Simulation summary

crystal & space group & case & expt. & theory & result \\
\hline
Sr$_4$CuAg$_3$Zn$_2$ & Cm, No. 8 & - & - & DFT-PBEsol & density of states within about 0.2 eV of the Fermi energy 0.513 states/eV per atom \\
Tl4Ag6S5 & P31m & - & - & r2SCAN+rVV10 & shortest Ag–S distance 2.38 angstrom; shortest Tl–S distance 3.04 angstrom \\
ZrHg$_2$Sb & I$\bar{4}$m2, No. 119 & - & - & DFT-r2SCAN & Debye temperature Θ$_D$ from the average sound velocity 182.4 K \\
CdSnS$_2$ & P4/mmm, No. 123 & - & - & DFT-PBEsol & lowest zone-centre optic mode frequency (negative when imaginary) 51.65 cm-1 \\
Mo$_2$PtAg & Pmm2, No. 25 & - & - & HSE12s & calculated energy gap 0.00 eV \\
rutile ferrous fluoride & P4$_2$/mnm, No. 136 & - & formation enthalpy -168 kcal/mol (rutile) & rVV10 & ΔE$_f$ -2.06 eV per atom \\
Ca$_3$Al$_2$As$_4$ & C2/c, No. 15 & substitutional Si impurity at the Al site & - & r2SCAN with HSE06 band edges & number of singly occupied orbitals in the +1 charge state 0.00; number of singly occupied orbitals in the 0 charge state 1; number of singly occupied orbitals in the -1 charge state 0.00 \\
LaMnAgSi$_2$ & I$\bar{4}$m2, No. 119 & - & - & DFT-r2SCAN & ε$_1$ at 633 nm 6.1; imaginary relative permittivity (2nk) at 633 nm 18 \\